Simulation summary

Cu5Co6Ga (space group Cmmm) by GGA-PBEsol (remark: another spin order may be lower) => total spin moment 9.35 μB/formula unit